Formula & Space group & Theory & p-type Fermi level limit above E_v [eV] \\
\hline
3R delafossite YCuO2 & - & the study of doping limits (r²SCAN, against HSE06's band edges) & -0.04 \\
lanthanum heptatantalate & P-6c2, no. 188 & the study of doping limits (r²SCAN, against HSE06's band edges) & 1.82 \\